HSE run on 2H-WSe2 (space group P63/mmc), N on Se's site next to a vacancy of W (remark: N_Se–v_W(0) is lower with its parts further apart) finished: binding energy of the complex (positive means attraction) for (N_Se-V_W)^0 from N_Se^0 + V_W^0 = -0.12 eV
r²SCAN run on tetragonal ScZr2AlC (space group P4/mmm, No. 123) finished: elastic modulus c11 = 302 GPa, elastic modulus c12 = 60.7 GPa, elastic modulus c13 = 48.3 GPa, elastic modulus c33 = 261 GPa, elastic modulus c44 = 86.4 GPa, elastic modulus c66 = 79.6 GPa
DD-RSH-CAM run on trigonal dysprosium sesquioxide (space group P-3m1, No. 164), O-site C (CO), on the 1a site, fractional coordinates 0, 0, 0 (remark: further charges may be stable; 4f levels left out) finished: transition level ε(4+/3+) measured from the VBM = 3.25 eV, transition level ε(4+/3+) measured down from the CBM = 3.71 eV, transition level ε(3+/+) measured down from the CBM = 3.38 eV, transition level ε(+/0) measured from the VBM = 3.59 eV, transition level ε(+/0) measured down from the CBM = 3.36 eV
r2SCAN+U run on cubic Li4PbCu3F12 (space group Im-3, No. 204) finished: NN Cu–F separation = 1.91 Å, NN Li–F separation = 2.00 Å, NN Pb–F separation = 2.67 Å
r²SCAN run on tetragonal HoBi2O4I (space group P4/mmm, No. 123), temperature: 300 K finished: median MFP of heat-carrying phonons = 18 nm, median group velocity of heat-carrying phonons = 1.9 km/s, median phonon lifetime (heat-carrying modes) = 11 ps
linear response in r2SCAN run on monoclinic Li3ZnAl2 (space group P21/m, No. 11) finished: EPC constant λ = 0.23
r²SCAN run on CaZrGe2O7 (space group C2) finished: formation energy relative to the convex hull = 5 meV atom⁻¹, crystal binding energy relative to isolated atoms = 5.90 eV atom⁻¹, crystal density = 4.37 g/cc
r²SCAN run on La3TeO7 (space group Cmcm) finished: bare Drude plasma energy = 1.49 eV, lowest principal unscreened plasma frequency = 0.33 eV, lowest plasmon excitation energy = 1.17 eV, interband absorption onset energy = 3.36 eV, width Δ(ħω) of the transparency band above the plasmon = 2.19 eV, total solar absorptance of an opaque surface = 82 %
r2SCAN+rVV10 run on monoclinic Tl2Cr3Te6 (space group C2/m, No. 12) finished: main component V_zz of the EFG tensor at Tl = -9.09 ×10²¹ V/m², Tl-site field-gradient asymmetry parameter = 0.19
r2SCAN+U+rVV10 run on VCl3 (space group P-1) finished: Néel temperature = 17 K, mean-field critical temperature = 65 K, Weiss temperature θ_W = 48 K, magnon bandwidth W = 32 meV, speed of the fastest magnons = 2.4 km/s; vs measured: VCl3 (hexagonal, R-3): Curie-Weiss temperature -30.1 K
r2SCAN+rVV10 with HSE06 band edges run on tetragonal AgMg2InSe4 (space group I-42m, No. 121), Se-site N (NSe) (remark: further charges may be stable) finished: spectral width of the emission at T = 300 K (e⁻ capture, initial q = 0) = 0.31 eV
r²SCAN run on monoclinic AuAlS2 (space group C2, No. 5) finished: mean atomic volume = 22.5 Å³ per atom
GGA-PBEsol run on monoclinic CsVP2S7 (space group C2, No. 5), neutral S vacancy (Vac_S) (site 2 of 4), supercell of 33 atoms (remark: doubtful) finished: calculated widest band gap in the vicinity of the Fermi level = 0.452 eV
r²SCAN run on rhombohedral iridium sesquiselenide (space group R-3c, No. 167) finished: formation energy relative to the convex hull = 47 meV atom⁻¹, crystal binding energy relative to isolated atoms = 4.69 eV atom⁻¹, crystal density = 10.81 g/cc, E_form (SOC) = -0.320 eV atom⁻¹
r²SCAN run on CeY2PuO8 (space group Pmmm) finished: net magnetic moment μ = 0.00 μB/atom
LDA run on orthorhombic Al5As2Sb3 (space group Imm2, No. 44) finished: mean atomic volume = 25.8 Å³ per atom